When Dy2Co3Si5 [Ibam] is calculated with r2SCAN, the DOS at EF is 0.46 per eV per atom. We ran r2SCAN on Sn5Te6 [C2/m, monoclinic] and found that its volume per atom is 33.0 Å^3/atom. When C17H11NO [Pc, monoclinic] is calculated with r²SCAN+rVV10 shifted to the HSE06 gap, the calculated excess of the optical onset over the energy gap is 0.03 eV, the photon energy at which the direct absorption coefficient reaches 10 μm⁻¹ is 2.42 eV, the 589 nm absorption coefficient due to k-conserving transitions is 0.00 per μm and the ideal solar cell efficiency η (thickness L = 0.5 μm, direct absorption) is 13.6 %. We ran r2SCAN on Ag2Sb2S5 [P-1, triclinic] and found that its elastic tensor component C45 is 3.8 GPa, its elastic tensor component C46 is -7.3 GPa and its elastic tensor component C56 is -0.9 GPa.